Computed values

## rhombohedral Ag3Cr4S8 (space group #160)
DFT-r2SCAN results
volume of the conventional unit cell (hexagonal axes): 851.0 Å³
number of formula units Z: 3

## ZrO2 (space group P42/nmc)
DFT (LDA) results
volume of the conventional unit cell: 65.25 Å³
number of atoms in the cell: 6